Within PET-OMat-S (machine-learned potential), MoTi2ZrGe2 (No. 99) is found to have a cell volume of 100.9 Å³ and a number of formula units Z of 1.
Pb2RbI4Br (No. 140) was studied in vdW-DF3-opt2, where its cell volume (Z = 4) equals 1175 Å³.
Within DFT-PBEsol, Nb3Ta2Mo (Amm2) is found to have a cell volume (Z = 2) of 205.5 Å³.
EuGe2-type SrGe2 was studied in DFT-PBEsol, where its cell volume (3 atoms) equals 74.17 Å³.
In2ScLuN4 (No. 166) was studied in PET-OMat-S+D3(BJ) (machine-learned potential), where its cell volume (hexagonal axes) equals 298.2 Å³, its number of atoms in the cell equals 24 and its volume per atom equals 12.42 Å³.
Within DFT-PBE, InAl2AsBi2 (No. 8) is found to have a cell volume (12 atoms) of 378.3 Å³.
Within BEEF-vdW, IrRu (No. 51) is found to have a cell volume of 57.02 Å³, a number of formula units Z of 2 and a volume per atom of 14.26 Å³.
Within DFT-r2SCAN, Na2KCsTe2 (No. 11) is found to have a cell volume of 455.3 Å³, a number of formula units Z of 2 and a volume per atom of 37.94 Å³.